DFT (r2SCAN) predicts that RhPd4Pt5 (P4/mmm) has a Curie temperature of 292 K, a mean field temperature of 621 K, a Curie Weiss temperature of 479 K and a magnon bandwidth of 836 meV.